Computed values

crystal; space group; case; theory; remark; result
Cu2HgSiSe3S; #8; Se-on-S antisite defect (Se_S), at the allowed chemical potentials that minimize its formation energy; r²SCAN with HSE06 band edges; Its formation energy is below zero at every Fermi level, so either the crystal takes up this defect in bulk, or a competing phase that would limit it isn't listed; formation energy (E_F = E_g/2) -0.11 eV
C9H7NO4Zn; #15; F substitutional on O (F_O), Wyckoff position 8f (0.06, 0.1, 0.57); r²SCAN+rVV10 with HSE06 band edges; -; "E_ZPL (hole capture, initial charge 0) 3.03 eV; lattice reorganization energy λ (h⁺ capture, initial q = 0) 0.54 eV; mean phonon energy of the q → q + 1 hole-capture transition with q = 0 137 meV; classical hole capture barrier from the configuration coordinate diagram (initial charge 0) 2.85 eV; peak photon energy emitted if hole capture by the 0 charge state is radiative 2.49 eV; luminescence band width at 300 K for capture of a hole by the defect with charge 0 0.64 eV"
InSnO2F; #99; -; r²SCAN and r²SCAN+rVV10; -; "electronic dielectric constant 4.49; lattice contribution to the static dielectric constant 26.1; optical index n 2.12; birefringence magnitude 0.082; sub-gap reflectivity R 0.129; electronic polarizability 9.75 Å³ per formula unit"
β-Ta2N (0001)/cubic Laves phase PrMg2 (111) stack; -; -; r²SCAN+rVV10; -; "work per unit area to separate the interface into two free surfaces 2.80 J/m²; shortest nearest-neighbor distance across the interface 2.12 Å; contact potential difference Φ(Ta2N) − Φ(PrMg2) 0.957 eV"
Y0.1La0.9NbO4; #15; chemically disordered alloy; DFT-HSE06; -; calculated energy gap 5.3 eV
NiCo2SiGe; #187; -; DFT-HSE06; -; enthalpy of formation 0.0 eV per atom
KRbTl2O2; Cm; -2.4% biaxial strain in the (010) plane; DFT-PBEsol; -; "lowest zone-center optical phonon frequency (negative if imaginary) 51.91 cm^-1; orientationally averaged electronic relative permittivity ε_r,∞ 5.222; mean long-wavelength refractive index 2.285"
P63/mcm Zr5Si3(0001) on R-3m Bi2Te3(0001); -; -; r²SCAN+rVV10; this method failed a lab check: work of separation; work per unit area to separate the interface into two free surfaces 1.98 J/m²
Cs2KYbF6; Fm-3m; -; DFT-r2SCAN; -; "magnitude of m_s(Yb) with SOC 0.89 Bohr magnetons; net spin magnetisation including spin-orbit coupling 0.92 μB per formula unit"
LaZn2PN4; #121; temperature: 600 K; DFT-r2SCAN; -; "size of cubic forces relative to harmonic forces in per cent for classical thermal motion 18; percent of heat-carrying phonon scattering due to four-phonon processes 10; percentage contribution of tunneling to thermal conductivity 9"
Mg3PtIn; Pmmn; -; DFT-r2SCAN; -; "Re(ε) at 633 nm -15; ε_2 at 633 nm 15"
RbCoBr3; #194; -; r²SCAN+U+rVV10; -; "per-atom electron population of the occupied Rb(4p) states 6.0; mean energy of the filled rubidium 4p states measured from the valence band edge -9.61 eV; per-atom electron population of the occupied Co(3d) states 7.3; mean energy of the filled cobalt 3d states measured from the valence band edge -3.39 eV; per-atom electron population of the occupied Br(4p) states 5.6; mean energy of the filled bromine 4p states measured from the valence band edge -1.71 eV"
TiIr3 on CdSe(000-1); -; -; r²SCAN with HSE06 band edges; this method failed its lab check; "n-type Schottky barrier 0.43 eV; p-type Schottky barrier 0.99 eV"
Pb2Zn3S2Se3; #160; -; DFT-r2SCAN; -; electron effective mass 0.77 m₀
Ag2PdAuCl8; #2; -; r²SCAN+rVV10; -; density of states at the Fermi energy including spin-orbit interaction 0.43 per eV per atom
SrPbGeO4; #19; -; DFT-r2SCAN; -; "hydrostatic pressure coefficient of the energy gap -1.0 meV/GPa; calculated dE_g/d ln V 0.06 eV; calculated hydrostatic deformation potential of the lowest direct gap (dE/d ln V) -0.81 eV; incompressibility K 63.6 GPa"
SrZrO2S; #99; -; DD-r²SCANH; -; calculated E_g^dir 5.405 eV
ordered Hf0.75Ti0.25Se1.5Te0.5; #10; Sb substitutional on Se (Sb_Se) (next to 3 Hf), 1-in-24 replacement; SCAN+rVV10; doubtful: it includes the strain energy of another functional's geometry; substitution energy 2.6 eV
Hf2SnBiSb2; #8; -; DFT-HSE06; -; enthalpy of formation -0.4 eV per atom
ZrTa2Tc3; #123; -; DFT-r2SCAN; -; "imaginary part of the dielectric constant due to interband transitions at 3 eV 31; imaginary part of the dielectric constant due to interband transitions at 5 eV 17"
VS3; P21/m; -; GW (G0W0@r²SCAN); -; "calculated E_g^dir 1.15 eV; calculated band gap in the presence of spin-orbit coupling 0.84 eV; VBM quasiparticle weight Z 0.69; Z factor at the conduction band edge 0.70"
Nb2V2Pt; Pm; Pm order with 55% unlike pairs; DFT (LDA); doubtful: it includes the strain energy of another functional's geometry; energy relative to the ordered P2/m structure 10.32 meV atom⁻¹
monoclinic benzene (C6H6); -; ε_biax = +1.5% in the (001) plane; r²SCAN+D3(BJ)-ATM; -; "strain energy 0.160 meV atom⁻¹; average in-plane normal stress (+ tensile, − compressive) 0.165 GPa"
melt-quenched amorphous Al20Si11.5Hf9.4O33.7N25.4; -; -; r²SCAN+rVV10; a learned potential made the glass; "glass-limit thermal conductivity at 300 K from Cahill's formula 1.2 W/m-K; high-T Cahill-Watson-Pohl minimum thermal conductivity 1.5 W/m-K; longitudinal speed of sound 6.57 km s⁻¹; shear-wave velocity V_S 3.67 km s⁻¹"
scheelite-type BaMoO4; I41/a; electrons; HSE06 with spin–orbit coupling; -; "peak τ-scaled power factor σS²/τ at 300 K 15 ×10¹⁰ W/(m K² s); peak τ-scaled power factor σS²/τ at 600 K 25 ×10¹⁰ W/(m K² s); peak τ-scaled power factor σS²/τ at 900 K 26 ×10¹⁰ W/(m K² s)"
C12H6O2Br4; #5; -; r²SCAN+rVV10; -; "formation energy relative to the convex hull 241 meV atom⁻¹; cohesive energy of the solid 5.03 eV per atom; ρ 2.59 g/cm^3"
Ni5SbP; #123; -; DFT-r2SCAN; -; "average volume of nickel atoms by Bader partitioning 11.1 Å^3; average volume of antimony atoms by Bader partitioning 16.7 Å^3; average volume of phosphorus atoms by Bader partitioning 12.8 Å^3"
Re (0001) on a HfN (001) substrate; -; -; r²SCAN+rVV10; -; "reversible work per unit area to separate the interface into two free surfaces 3.53 J/m²; work of adhesion (capped at twice the metal surface energy) 3.53 J/m²; equilibrium wetting angle θ_eq 84.1 deg; film–substrate separation 2.39 Å"
Mg3Rh2Pt; #164; -; DFT-r2SCAN; -; "modulus of rigidity (G) 68.2 GPa; Young modulus 175 GPa; Poisson coefficient 0.28; ρ 8.80 g/cm^3; incompressibility K 132 GPa; universal anisotropy factor A_U 0.32"
Sr2Zn2O2SeS; #156; -; DFT-r2SCAN; -; "rms vibrational amplitude of selenium in the c direction at 298 K 0.100 Å; rms displacement of Se perpendicular to c at 298 K 0.091 Å; rms vibrational amplitude of sulfur in the c direction at 298 K 0.100 Å; rms displacement of S perpendicular to c at 298 K 0.089 Å"
HfTiCSb; #186; -; DFT-r2SCAN; -; "N_5d(E_F) of Hf in states/(eV·Hf atom) 0.51; N_3d(E_F) of Ti in states/(eV·Ti atom) 0.96; N_2p(E_F) of C in states/(eV·C atom) 0.089; N_5s(E_F) of Sb in states/(eV·Sb atom) 0.025; N_5p(E_F) of Sb in states/(eV·Sb atom) 0.55"
Sc3In; Pm-3m; -; DFT-r2SCAN; -; "unscreened plasma energy of the conduction electrons 2.75 eV; lowest plasmon energy ħω_pl 12.86 eV; quasi-static Q_LSPR (−ε_1/ε_2) at 633 nm 0.50; solar absorptance at zero transmittance 45 %; VLT (10 nm film) 39 %; mean interband ε″ (800–2500 nm) 33"